Calculated properties

Na2CeAs2 (P-3m1)
functional: r2SCAN+rVV10
effective mass of electrons: 45.00 mₑ

C19H14FNO2 (P-1)
functional: r2SCAN+rVV10
effective mass of electrons: 9.80 mₑ

Ga2Te5 (I4/m)
functional: r2SCAN
effective mass of electrons: 0.21 mₑ

CsTi2(PO3F)2(PO4)F2 (P2/c)
functional: r2SCAN
effective mass of electrons: 7.80 mₑ

Na3CePu2S6 (C2/m)
functional: r2SCAN
effective mass of electrons: 14.00 mₑ

NiO2 (P6_3mc), free-standing 2D crystal, 2 layers
functional: rVV10
effective mass of electrons: 0.91 mₑ

PbAg2SnS4 (I222)
functional: MGGAC
remark: doubtful
effective mass of electrons: 0.44 mₑ

Rb2LiCrCl6 (P-3m1)
functional: r2SCAN+U+rVV10
effective mass of electrons: 4.20 mₑ

C4H6N4O4 (P-1)
functional: r2SCAN+rVV10
effective mass of electrons: 2.50 mₑ

Rb2MgCdF6 (Fm-3m)
functional: r2SCAN
effective mass of electrons: 0.55 mₑ

BaSrMgF6 (P-31c)
functional: r2SCAN
effective mass of electrons: 0.56 mₑ

RbBiSTe (R3m)
functional: optPBE-vdW
effective mass of electrons: 0.17 mₑ

Al2In2P3Sb (Pmm2)
functional: PBEsol
effective mass of electrons: 0.15 mₑ

Cd2SnGeP4 (I-4)
functional: r2SCAN, without spin-orbit coupling, over all directions
effective mass of electrons: 0.10 mₑ

BaBi(SeO3)2Cl (Cmc2_1)
functional: r2SCAN
effective mass of electrons: 1.60 mₑ

C16H18N4S2 (P2_1/c)
functional: r2SCAN+rVV10
effective mass of electrons: 11.00 mₑ